| Compound | Symmetry | Case | Theory | Remark | Result |
|---|---|---|---|---|---|
| C14H10F2N2 | P2_1/c, #14 | - | r2SCAN+rVV10 | - | hole effective mass along the a axis 1.6 m_0; mh* along b 6.9 m_0; hole effective mass along c 21 m_0 |
| K2ZrSi3O9 | P63/m | interstitial H, in the growth that favours it most | r2SCAN with HSE06 band edges | - | defect formation energy ΔHD,q (q = +1, EF = EV) -2.11 eV; defect formation energy ΔHD,q (q = 0, EF = EV) 3.33 eV; defect formation energy ΔHD,q (q = -1, EF = EV) 6.80 eV |
| Nb(110) on NaCl(001) (rock salt structure) | - | - | r2SCAN+rVV10 | this method failed a lab check: a work of adhesion's change between two substrates | ideal work of separation 0.400 J/m²; adhesion work (no more than twice the surface energy of the metal) 0.405 J/m²; Young contact angle θY 147 ° |
| amorphous Sb40Te52S8 | - | - | r2SCAN with HSE06's shift | a learned potential made the glass | refractive index at a wavelength of 1550 nm 4.809 |
| Cs2SiSe4 | C2/m, #12 | conduction electrons | HSE06 + spin-orbit coupling | - | highest power factor normalised by the relaxation time at 300 K 5.8 ×10¹⁰ W/(m K² s); highest power factor normalised by the relaxation time at 600 K 8.0 ×10¹⁰ W/(m K² s); highest power factor normalised by the relaxation time at 900 K 7.5 ×10¹⁰ W/(m K² s) |
| 4H-ZnS | - | F(S) defect, on the 2b lattice site, (x, y, z) = (1/3, 2/3, 0.44) | DD-RSH-CAM | - | (+/-) transition level above the valence band 3.16 eV; (+/-) transition level below the conduction band 0.97 eV |
| La2CuN | Cmcm, #63 | - | r2SCAN | - | modulus of rigidity 29.7 GPa; Young's modulus (Y) 78.7 GPa; Poisson's ratio (μ) 0.32; D_calc 6.90 g/cm3; K 73.8 GPa; universal elastic anisotropy index 0.20 |
| Sc2Pt2Ga | - | film, in (100) orientation,, film thickness ~8 Å, plane indexed on the ordered lattice, In replacing the outermost Ga atoms | PBEsol | - | near-Fermi-level density of states (DOS, window half-width ≈ 0.2 eV) 0.702 states/eV per atom |
| CoOsS4 | P2_1/c, #14 | - | time-dependent r2SCAN | - | main peak position of the TDDFT energy-loss function 24.8 eV |
| Ca3Ga2Si3O12 | Ia-3d, #230 | (110)-oriented surface | r2SCAN | - | surface energy 1.72 J/m² |
| Al2MoO6 | P42/mnm | - | r2SCAN | - | phonon frequency ω of the mode with the highest Raman intensity 853 cm^-1; Raman peak area percent (strongest line) 41; scattering efficiency per unit path length and solid angle of the strongest Raman peak 1200 ×10⁻⁹ per cm per sr; differential Raman cross section per unit volume summed over all lines 3000 ×10⁻⁹ per cm per sr; average electronic dielectric constant 5.24 |
| HgZn4SeTe4 | Cm, #8 | (001) in-plane biaxial strain of +1.5% | PBEsol | - | volume per atom 28.2 Å^3/atom |